First-principles data

formula & space group & theory & result \\
\hline
monoclinic Mg$_{6}$TeS$_{2}$Se$_{3}$ & C2 & PET-OMAD-S (machine-learned potential) & volume of the unit cell 621.6 Å³; number of formula units Z 2 \\
hexagonal Tl$_{4}$MoO$_{5}$ & P6$_{3}$ & r²SCAN & volume of the unit cell 522.4 Å³; number of formula units Z 2; volume per atom 26.12 Å³ \\